Computed values

Q: What does DFT (r2SCAN) give for NbHf$_{4}$C$_{5}$ (#87)?
A: The ε$_{2}$^inter(0.5 eV) is 15, the ε$_{2}$^inter(0.75 eV) is 11, the ε$_{2}$^inter(1 eV) is 8.4, the ε$_{2}$^inter(1.25 eV) is 7.9, the ε$_{2}$^inter(1.5 eV) is 8.4 and the ε$_{2}$^inter(2 eV) is 13.

Task: estimate the DFT (r2SCAN) result for YScZr2P4 (P2/m).
Answer: ε$_{2}$^inter(0.5 eV) 8.9, ε$_{2}$^inter(0.75 eV) 8.2, ε$_{2}$^inter(1 eV) 6.2, ε$_{2}$^inter(1.25 eV) 6.2, ε$_{2}$^inter(1.5 eV) 6.5 and ε$_{2}$^inter(2 eV) 7.7

Task: estimate the DFT (r2SCAN) result for Zn$_{2}$RhTi (#11).
Answer: ε$_{2}$^inter(3 eV) 18 and ε$_{2}$^inter(5 eV) 9.5

Task: estimate the DFT (r2SCAN) result for ScY$_{2}$Ca$_{3}$Se$_{6}$ (#12).
Answer: ε$_{2}$^inter(3 eV) 0.68 and ε$_{2}$^inter(5 eV) 5.9